RbLuBeF₆ in P2₁/m, No. 11 was studied in r2SCAN meta-GGA, where its volume equals 13.3 Å³ per atom.
Within r2SCAN+rVV10, magnesium tin nitride in Pna2₁, No. 33 is found to have a density ρ of 5.13 g/cc, a signed distance to the hull of all other phases (positive above) of -141 meV/atom and a cohesive energy of 4.28 eV atom⁻¹.
Sb4Te3Se3 in Cm was studied in r2SCAN + spin-orbit coupling (remark: The undoped crystal's own electrons and holes change the coefficient by 10 μV/K or more up to 10¹⁸ per cm³ at 300 K, up to 10¹⁹ at 600 K and up to 10²⁰ at 900 K, and the second set's often at heavier doping and lower temperature too. Those values hang on the gap, and on giving electrons and holes the same relaxation time. r2SCAN usually makes a gap too narrow. HSE06 gives these bands a gap of 0.06 eV), where its zero-doping Seebeck coefficient at room temperature in the third most conductive principal direction equals 72 uV/K, its zero-doping Seebeck coefficient at 600 K in the third most conductive principal direction equals 166 uV/K and its zero-doping Seebeck coefficient at 900 K in the third most conductive principal direction equals 200 uV/K.
Li3BaReN3 in R-3 was studied in r2SCAN shifted to the HSE06 gap, where its long-wavelength index of refraction equals 2.97, its high-frequency dielectric constant equals 8.84, its index of refraction n for 589 nm light equals 2.74, its double refraction at long wavelengths equals 0.259, its optical anisotropy Δn (589 nm) equals 0.526 and its optical absorption edge at 1 μm⁻¹ (direct transitions only) equals 1.58 eV.
Within r2SCAN meta-GGA, Sr₃MgGeP₄ in Pc, No. 7 is found to have a volume of 25.8 Å³ per atom.
Within HSE06 hybrid DFT, CoNbO₄ in C2/m, No. 12 is found to have a calculated band gap of 3.37 eV.
RbSn2MoF8 in P-1 was studied in r2SCAN+U, where its magnetization M equals 0.00 μB/atom.
Within r2SCAN shifted to the HSE06 gap, Na₂Zn₂TeO₆ in C2/m, No. 12 is found to have a n(589 nm, E ⊥ ab) of 1.74, a refractive index na at 589 nm of 1.82 and a RI at 589 nm (along b) of 1.83.
Mn₃Pt₂ in P4/mmm, No. 123 (uniaxially strained by +2% along [100], zero transverse strain) was studied in DFT (PBEsol) (remark: not the ground state; doubtful), where its N(E) within ~0.2 eV of EF equals 0.764 states/eV per atom, its spin polarization near the Fermi level equals 11.75 %, its highest spin magnetic moment among all atomic sites equals 3.777 μB, its elastic strain energy equals 4.262 meV/atom and its uniaxial normal stress (compression negative) equals 4.822 GPa.
Within vdW-DF-C09, K substituting for La (next to 1 Ca, 3 La and 12 Pt) in CaLa3Pt8 in Cm (1 in 9) (remark: doubtful: it includes the strain energy of another functional's geometry) is found to have a substitutional energy of 2.21 eV.
RbCa₂IO₆ in Pnnm, No. 58 was studied in r2SCAN meta-GGA, where its minimum I–O interatomic distance equals 1.86 Å, its minimum Ca–O interatomic distance equals 2.35 Å and its minimum Rb–O interatomic distance equals 2.54 Å.
Within r2SCAN meta-GGA, Mn₂MoGa in P4/mmm, No. 123 is found to have a lightness (L*) of 76, a color coordinate a* of -3, a color parameter b* of -1 and a chroma in the CIE L*a*b* colour space of 3.
ScPtGaGe in Amm2, No. 38 was studied in r2SCAN meta-GGA, where its volume equals 16.9 Å³ per atom.
Ta₅Al in Cmmm, No. 65 was studied in PET-OMat-S (machine-learned potential), where its lowest ω_opt(Γ) (< 0 if imaginary) equals 67.77 cm-1.
Within r2SCAN + spin-orbit coupling, VCo5Pt6 in Immm is found to have a magnetization due to electron spin of 0.73 T.
Within r2SCAN meta-GGA, CsCaHF₂ in P4/mmm, No. 123 is found to have an average electron effective mass of 0.81 m_e.
Within r2SCAN+rVV10, YGeBi in Cmcm, No. 63 is found to have a Bi 6s PDOS per atom integrated over occupied states of 1.7, a band center ε_6s − EF of occupied Bi states of -11.19 eV, a Bi 6p PDOS per atom integrated over occupied states of 3.3 and a band center ε_6p − EF of occupied Bi states of -3.16 eV.
Within rVV10, substitutional Se on the Te site (site 4 of 4) in NbMo₂ReTe₈ in Pmm2, No. 25 (site fraction 1/32) is found to have a substitutional energy of -0.53 eV.
Within r2SCAN+SOC, Ba₂PtO₂F₂ in I4/mmm, No. 139 is found to have a calculated band gap of 0.00 eV.
Within r2SCAN meta-GGA, Y₁₂Al₇Ge in I4/mcm, No. 140 is found to have a bulk modulus of 62 GPa.
Electrons in the conduction band of CuTe₂Br in P2₁/c, No. 14 was studied in HSE06 + spin-orbit coupling, where its Seebeck coefficient S at room temperature and doping concentration 1e+18 cm⁻³ equals -482 uV/K, its Seebeck coefficient S at room temperature and doping concentration 1e+19 cm⁻³ equals -291 uV/K, its Seebeck coefficient S at room temperature and doping concentration 1e+20 cm⁻³ equals -149 uV/K and its Seebeck coefficient S at room temperature and doping concentration 1e+21 cm⁻³ equals -51 uV/K.
Within r2SCAN meta-GGA, K₃Sm(PO₄)₂ in P2₁/m, No. 11 is found to have an average Bader volume of K of 18.0 Å^3, an average Bader volume of Sm of 15.1 Å^3, an average Bader volume of P of 2.8 Å^3 and an average Bader volume of O of 15.4 Å^3.
Sr₅Bi₃ in P6₃/mcm, No. 193 was studied in r2SCAN+rVV10, where its average Bader charge of Sr equals 1.29 e and its average Bader charge of Bi equals -2.06 e.
Within r2SCAN meta-GGA, Pb₃S₂Se in Cmcm, No. 63 is found to have a formation energy of -0.68 eV atom⁻¹.
GeSi₄ in I-4m2, No. 119 (under 0.5 GPa pressure) was studied in DD-PBE0, where its calculated direct band gap equals 0.899 eV.
Within r2SCAN meta-GGA, Fe2Pd8Pt in C2/m is found to have a magnitude of ms(Fe) with SOC of 3.53 μB, a magnitude of ms(Pd) with SOC of 0.32 μB, a magnitude of ms(Pt) with SOC of 0.32 μB and a net spin magnetic moment including spin–orbit interaction of 9.67 μB per formula unit.
Within r2SCAN meta-GGA, PbBiO₂At in I4mm, No. 107 is found to have an energy above the hull (EAH) of 0.0 meV/atom, a density ρ of 9.32 g/cc and a formation energy with SOC of -0.955 eV atom⁻¹.
the (0 1 0) Y₂CuAl₃ surface in Cm, No. 8 (11.1-Å-thick slab) was studied in DFT-LDA, where its E_vac − EF equals 4.01 eV.
Within r2SCAN+U, BaMn₄O₈ in I4/m, No. 87 is found to have a magnetization M of 1.08 μB/atom.
Within r2SCAN meta-GGA, the 193Ir Mössbauer spectrum of Li4HfIrO6 in C2 is found to have an Ir Mössbauer isomer shift with respect to iridium metal of -1.05 mm/s.
Within r2SCAN+rVV10, orthorhombic Y₃TaO₇(010) on top of orthorhombic CdP₂(100) is found to have a work of separation of 0.690 J m⁻², a shortest nearest-neighbour distance across the interface of 2.15 Å and an interfacial dipole of -0.0444 eV.
Within r2SCAN meta-GGA, YCu₂Ge₂ in P4/nmm, No. 129 is found to have an Im ε_inter at ħω = 3 eV of 14 and an Im ε_inter at ħω = 5 eV of 8.6.